Calculated properties

| crystal | symmetry | method | remark | result |
|---|---|---|---|---|
| HfZrS6 | Pm, No. 6 | r2SCAN+D4 | - | conventional cell volume (8 atoms) 167.0 Å³ |
| Sc5P4Se | I4/m, No. 87 | r²SCAN | - | unit cell volume 381.4 Å³; number of formula units Z 2; volume per atom 19.07 Å³ |
| KNaZnO2 | C2/c, No. 15 | r²SCAN | - | unit cell volume (20 atoms) 298.6 Å³ |
| ZrSiO4 | C2, No. 5 | GGA-PBE | - | unit cell volume 569.3 Å³; number of formula units Z 4; volume per atom 23.72 Å³ |
| GeZn2O4 | I-42m, No. 121 | AM05 | - | volume of the unit cell (14 atoms) 184.7 Å³ |
| rocksalt HfN | Fm-3m, No. 225 | AM05 | - | unit cell volume 91.29 Å³; number of atoms in the cell 8 |
| TiPd4Te6Se4 | P3m1 | vdW-DF-cx | - | cell volume (15 atoms) 347.8 Å³ |
| Ru2CoCuAl2 | P2/m, No. 10 | GGA-PBE | - | unit cell volume 77.40 Å³; number of formula units Z 1; volume per atom 12.90 Å³ |
| Mg2HfPt3 | P4/mmm, No. 123 | HSE | - | volume of the unit cell 100.0 Å³; number of atoms in the cell 6 |
| Sr2SiO4 | I4/mmm | AM05 | - | unit-cell volume (14 atoms) 167.9 Å³ |
| CSi7 | R3m, No. 160 | GFN1-xTB (tight binding) | - | conventional cell volume (hexagonal axes, Z = 3) 462.7 Å³ |
| defect chalcopyrite HgGa2S4 | - | PBE0 | - | unit cell volume 322.4 Å³; number of atoms in the cell 14; volume per atom 23.03 Å³ |
| Co2Ni3PtSi6 | Pm, No. 6 | GGA-PBEsol | - | unit cell volume 140.5 Å³; number of formula units Z 1 |
| Mn3PtO8 | R-3m | r2SCAN+U+rVV10 | - | volume of the unit cell (hexagonal axes) 389.9 Å³; number of atoms in the cell 36 |
| LaSbO | C2/m, No. 12 | r²SCAN | - | unit cell volume (Z = 4) 285.7 Å³ |
| MoSb2 | Pnnm, No. 58 | GGA-PBEsol | - | unit-cell volume 136.8 Å³; number of formula units Z 2; volume per atom 22.80 Å³ |
| orthorhombic Sr2Si | - | r²SCAN | - | volume of the unit cell (Z = 4) 400.2 Å³ |
| Ag2GeS3 | Cc, No. 9 | HSE | - | unit cell volume 541.9 Å³; number of atoms in the cell 24 |
| Sr5GeAs2 | Pbam, No. 55 | r²SCAN | - | unit-cell volume (16 atoms) 527.7 Å³; volume per atom 32.98 Å³ |
| NbRhSn | P6_3/mmc, No. 194 | GGA-PBE | - | unit cell volume 105.2 Å³; number of formula units Z 2; volume per atom 17.53 Å³ |
| Ti2Ir2SiGe | Pmn2_1, No. 31 | SevenNet-l3i5 (machine-learned potential) | - | unit-cell volume 181.8 Å³; number of formula units Z 2; volume per atom 15.15 Å³ |
| In3Ga | Pm-3m, No. 221 | GGA-PBEsol | - | unit-cell volume 94.90 Å³; number of atoms in the cell 4 |
| K4AgCl5 | I4, No. 79 | PET-OMAD-S (machine-learned potential) | - | unit cell volume 564.0 Å³; number of formula units Z 2; volume per atom 28.20 Å³ |
| WMoTeSe2S | P3m1, No. 156 | r2SCAN+rVV10 | - | unit-cell volume 253.2 Å³; number of atoms in the cell 12 |
| Ba2CaTeO6 | I4/m, No. 87 | MACE-MPA-0 (machine-learned potential) | doubtful | unit cell volume 309.5 Å³; number of formula units Z 2 |
| MnVO4·H2O | C2/c | r2SCAN+U | - | unit cell volume 402.5 Å³; number of formula units Z 4; volume per atom 11.18 Å³ |
| Rb2Ga2Si3O10 | C2, No. 5 | r²SCAN | - | volume of the unit cell 1048 Å³; number of atoms in the cell 68 |
| HfNb3Co8 | P3m1, No. 156 | r²SCAN | - | unit cell volume (Z = 1) 157.8 Å³ |
| Mg2Cd8S6TeSe3 | Pm, No. 6 | GGA-PBEsol | - | unit cell volume (20 atoms) 522.6 Å³ |
| CoTc3 | Pm-3m, No. 221 | GGA-PBE | - | unit-cell volume 53.51 Å³; number of atoms in the cell 4 |
| HfNiZn5 | P4/mmm, No. 123 | GGA-PBE | - | unit-cell volume 111.0 Å³; number of formula units Z 1 |
| Sb8SeS5Te6 | Pm, No. 6 | r2SCAN+D3(BJ) | - | cell volume 575.1 Å³; number of atoms in the cell 20 |